{"formula": "NaLiTa2O6", "sg": "R3", "case": "R3 order with 50% unlike pairs", "xc": "HSE06", "energy relative to the R3 order with 100% unlike pairs [meV/atom]": 141.7}
{"formula": "NiPt₃Si₄", "sg": "P2₁/m", "xc": "r²SCAN", "elastic constant (C46) [GPa]": -7.8}
{"formula": "Zn₂GaV₃O₈", "sg": "R3̄", "xc": "r2SCAN+U", "elastic constant (C15) [GPa]": -0.3}
{"formula": "NH4AgCl3", "sg": "P-4m2", "xc": "r²SCAN", "daylight through a 10 nm film [%]": 90, "width of hyperbolic range [eV]": 0.00, "mean interband ε2 from 800 to 2500 nm": 4.4}
{"formula": "Ti8PdAu3", "sg": "P4/mmm", "xc": "r²SCAN", "mean Bader basin volume (Ti) [Å³]": 13.0, "mean Bader basin volume (Pd) [Å³]": 21.4, "mean Bader basin volume (Au) [Å³]": 23.4}
{"formula": "CaAgGa3", "sg": "I4mm", "xc": "r²SCAN", "calculated band gap [eV]": 0.0}
{"formula": "CsTlAg₂Br₄", "sg": "I222", "xc": "r2SCAN with spin–orbit coupling", "valence spin splitting [meV]": 0.00, "valence spin splitting coefficient α [eV Å]": 0.08, "conduction spin splitting [meV]": 0.00, "conduction spin splitting coefficient α [eV Å]": 0.05}
{"formula": "ZrZn", "sg": "Pm3̄m", "case": "hole transport", "xc": "r2SCAN with spin–orbit coupling", "remark": "The undoped crystal's own electrons and holes change the coefficient by 10 μV/K or more up to 10²¹ per cm³ at 300 K, up to 10²¹ at 600 K and up to 10²¹ at 900 K, and the second set's often at heavier doping and lower temperature too. Those values hang on the overlap, and on giving electrons and holes the same relaxation time. HSE06 gives these bands no gap", "Seebeck coefficient at 300 K (doping 1e+18 per cm³) [μV/K]": 19, "Seebeck coefficient at 300 K (doping 1e+19 per cm³) [μV/K]": 20, "Seebeck coefficient at 300 K (doping 1e+20 per cm³) [μV/K]": 26, "Seebeck coefficient at 300 K (doping 1e+21 per cm³) [μV/K]": 35}
{"formula": "Ag₃CuAl₄", "sg": "P4/mmm", "xc": "PBEsol", "volume [Å³ per atom]": 15}
{"formula": "In₇Ga₈Al₁₆WO₄₈", "sg": "C2", "xc": "r²SCAN", "remark": "the magnetic order is undecided", "largest atomic moment [μB]": 1.48, "magnetisation [T]": 0.04, "lead of parallel spins over the best other order [meV per magnetic atom]": 0.0}
{"formula": "Fm-3m Cu(100) on Pm-3m TbMg(100)", "xc": "r2SCAN+rVV10", "work of separation [J/m²]": 2.71, "shortest distance across [Å]": 2.59, "contact potential [eV]": 1.66}
{"formula": "Cu₂MnSnSe₂S₂", "sg": "C2", "case": "at 300 kelvin", "xc": "r²SCAN", "median free path (heat carriers) [nm]": 150, "median speed (heat carriers) [km/s]": 2.2, "median lifetime (heat carriers) [ps]": 57}